DFT results

[HSE] tetragonal B4AsBi3 (I-42m, no. 121): unit cell volume = 293.4 Å³, number of formula units Z = 2
[GGA-PBEsol] cubic intermetallic AuScGa2 (Fm-3m, no. 225): unit cell volume = 273.6 Å³, number of formula units Z = 4, volume per atom = 17.10 Å³
[r²SCAN] hexagonal thorium germanide (Th5Ge3) (P63/mcm, no. 193): unit cell volume = 444.8 Å³, number of formula units Z = 2, volume per atom = 27.80 Å³
[GGA-PBEsol] Co2IrAg (Pmm2): unit cell volume (Z = 1) = 52.77 Å³, volume per atom = 13.19 Å³
[rVV10] monoclinic aluminum gallium sulfide (AlGaS2) (Cm, no. 8): unit cell volume (24 atoms) = 538.3 Å³
[r²SCAN] monoclinic lithium magnesium rhodium chloride (LiMgRhCl6) (P2/c, no. 13): unit cell volume (18 atoms) = 399.8 Å³
[HSE] rhombohedral NaBe2(BO3)F2 (R32, no. 155): unit cell volume (hexagonal axes) = 291.9 Å³, number of formula units Z = 3
[HSE06+D3] rhombohedral hafnium tin oxide (HfSnO3) (R-3, no. 148): unit cell volume (hexagonal axes) = 496.5 Å³, number of atoms in the cell = 30